Task: estimate the r2SCAN meta-GGA result for LaIrO₃ [Pnma].
Answer: strongest infrared line 549 cm-1, strongest infrared line's intensity 769 km/mol, total infrared intensity 3424 km/mol and highest polar longitudinal frequency 622 cm-1

Q: What does r2SCAN meta-GGA give for tetragonal zircon BiVO₄ [I4₁/amd]?
A: The strongest infrared line is 744 cm-1, the strongest infrared line's intensity is 3710 km/mol, the total infrared intensity is 8373 km/mol and the highest polar longitudinal frequency is 928 cm-1.

Task: estimate the r2SCAN meta-GGA result for CdZnO₂ [Cmc2₁].
Answer: strongest infrared line 326 cm-1, strongest infrared line's intensity 664 km/mol, total infrared intensity 2256 km/mol and highest polar longitudinal frequency 544 cm-1

Q: What does r2SCAN meta-GGA give for BaCa(O2)2 [P-1]?
A: The strongest infrared line is 238 cm-1, the strongest infrared line's intensity is 360 km/mol, the total infrared intensity is 1922 km/mol and the highest polar longitudinal frequency is 457 cm-1.

Q: What does r2SCAN meta-GGA give for SrTa₄O₁₁ [P6₃22]?
A: The strongest infrared line is 266 cm-1, the strongest infrared line's intensity is 4026 km/mol, the total infrared intensity is 27153 km/mol and the highest polar longitudinal frequency is 894 cm-1.

Q: What does r2SCAN+rVV10 and r2SCAN give for Al2SbAs [P-4m2]?
A: The strongest infrared line is 335 cm-1, the strongest infrared line's intensity is 755 km/mol, the total infrared intensity is 1169 km/mol and the highest polar longitudinal frequency is 365 cm-1.

Task: estimate the r2SCAN meta-GGA result for Bi₆Cr₂O₁₅ [Ccc2].
Answer: strongest infrared line 518 cm-1, strongest infrared line's intensity 1878 km/mol, total infrared intensity 20937 km/mol and highest polar longitudinal frequency 978 cm-1

Q: What does r2SCAN meta-GGA give for Cu₂HgSiSeS₃ [Cm]?
A: The strongest infrared line is 467 cm-1, the strongest infrared line's intensity is 753 km/mol, the total infrared intensity is 2424 km/mol and the highest polar longitudinal frequency is 509 cm-1.

Task: estimate the r2SCAN and HSE06 result for Gd₂Zr₂O₇ [C2/m].
Answer: strongest infrared line 502 cm-1, strongest infrared line's intensity 2478 km/mol, total infrared intensity 11582 km/mol and highest polar longitudinal frequency 893 cm-1

Task: estimate the r2SCAN and HSE06 result for LaPdF6 [P-1].
Answer: strongest infrared line 507 cm-1, strongest infrared line's intensity 594 km/mol, total infrared intensity 2436 km/mol and highest polar longitudinal frequency 607 cm-1

Task: estimate the r2SCAN meta-GGA result for Na₃SbO₄ [P2/c].
Answer: strongest infrared line 352 cm-1, strongest infrared line's intensity 755 km/mol, total infrared intensity 3364 km/mol and highest polar longitudinal frequency 682 cm-1

Task: estimate the r2SCAN meta-GGA result for YSb₃O₉ [Cmcm].
Answer: strongest infrared line 615 cm-1, strongest infrared line's intensity 1483 km/mol, total infrared intensity 10096 km/mol and highest polar longitudinal frequency 922 cm-1

Task: estimate the r2SCAN meta-GGA result for α-LaS₂.
Answer: strongest infrared line 197 cm-1, strongest infrared line's intensity 378 km/mol, total infrared intensity 1321 km/mol and highest polar longitudinal frequency 298 cm-1

Q: What does r2SCAN meta-GGA give for Lu₅Y₁₁O₂₄ [P1]?
A: The strongest infrared line is 285 cm-1, the strongest infrared line's intensity is 3934 km/mol, the total infrared intensity is 32313 km/mol and the highest polar longitudinal frequency is 623 cm-1.

Q: What does r2SCAN meta-GGA give for GeTe2F12 [Pnnm]?
A: The strongest infrared line is 550 cm-1, the strongest infrared line's intensity is 978 km/mol, the total infrared intensity is 4318 km/mol and the highest polar longitudinal frequency is 700 cm-1.

Q: What does r2SCAN+U and HSE06 give for tetragonal La2CoO4 [I4/mmm]?
A: The strongest infrared line is 235 cm-1, the strongest infrared line's intensity is 2035 km/mol, the total infrared intensity is 5938 km/mol and the highest polar longitudinal frequency is 713 cm-1.

Q: What does r2SCAN+rVV10 and r2SCAN give for LiC₃O₃N₃H₃Cl [R3m]?
A: The strongest infrared line is 3103 cm-1, the strongest infrared line's intensity is 7371 km/mol, the total infrared intensity is 14595 km/mol and the highest polar longitudinal frequency is 3200 cm-1.

Task: estimate the r2SCAN meta-GGA result for Ag₄P₂S₇ [C2/c].
Answer: strongest infrared line 526 cm-1, strongest infrared line's intensity 1030 km/mol, total infrared intensity 3535 km/mol and highest polar longitudinal frequency 591 cm-1

Task: estimate the r2SCAN meta-GGA result for RbH₂PO₄·H₂O [P2₁/c].
Answer: strongest infrared line 2964 cm-1, strongest infrared line's intensity 2530 km/mol, total infrared intensity 11291 km/mol and highest polar longitudinal frequency 3704 cm-1

Task: estimate the r2SCAN+U and HSE06 result for K₂FeF₅ [Pnma].
Answer: strongest infrared line 482 cm-1, strongest infrared line's intensity 342 km/mol, total infrared intensity 1870 km/mol and highest polar longitudinal frequency 582 cm-1

Task: estimate the r2SCAN+rVV10 and r2SCAN result for SrIn₂Se₂S₂ [Cccm].
Answer: strongest infrared line 176 cm-1, strongest infrared line's intensity 410 km/mol, total infrared intensity 1849 km/mol and highest polar longitudinal frequency 332 cm-1

Q: What does r2SCAN+rVV10 and r2SCAN give for Ba₃AlAs₃ [Cmce]?
A: The strongest infrared line is 303 cm-1, the strongest infrared line's intensity is 400 km/mol, the total infrared intensity is 2209 km/mol and the highest polar longitudinal frequency is 344 cm-1.

Q: What does r2SCAN meta-GGA give for LaOS [Cmce]?
A: The strongest infrared line is 284 cm-1, the strongest infrared line's intensity is 632 km/mol, the total infrared intensity is 2038 km/mol and the highest polar longitudinal frequency is 508 cm-1.

Task: estimate the r2SCAN meta-GGA result for LaYS₃ [P2₁/m].
Answer: strongest infrared line 205 cm-1, strongest infrared line's intensity 273 km/mol, total infrared intensity 2837 km/mol and highest polar longitudinal frequency 349 cm-1